Calculated properties

r2SCAN meta-GGA run on Mn3FeSi4 (R3) finished: ΔEf = -0.32 eV/atom
r2SCAN meta-GGA run on Ti₃NbAl₃ (P6₃/m) finished: ΔEf = -0.34 eV/atom
r2SCAN meta-GGA run on Sc4AgZnGa2 (R-3m) finished: ΔEf = -0.52 eV/atom
DFT (PBEsol) run on In₂GaAl₂BAs₆ (P1), P1 site ordering, fraction of unlike pairs = 55% finished: ΔEf = -0.15 eV/atom